Simulation summary

According to r2SCAN, La2Pt5Si (Imm2) has a unit cell volume (16 atoms) of 341.8 Å³ and a volume per atom of 21.36 Å³.

At the PET-OMAD-S (machine-learned potential) level, NiPtBi3 (P21/m) shows a cell volume of 229.5 Å³ and a number of atoms in the cell of 10.

According to r2SCAN, InGaAlP3 (Imm2) has a volume of the unit cell of 264.9 Å³ and a number of formula units Z of 2.

At the r2SCAN level, Ag3Hg(AsO4)Te (P213) shows a volume of the unit cell (Z = 4) of 682.4 Å³ and a volume per atom of 17.06 Å³.